Calculated properties

KSrNbSbO6 (F-43m)
functional: MACE-MPA-0 (machine-learned potential)
remark: without LO-TO splitting
highest-frequency Γ mode without LO–TO splitting: 578 cm⁻¹